DFT results

When CsSbSe2 (P21/c, monoclinic) is calculated with r²SCAN with independent particles and HSE06's gap, where absorption reaches 1 per μm (remark: by direct transitions alone, 0.28 eV above the indirect gap), the photon energy at which absorption reaches 1 per μm is 2.20 eV.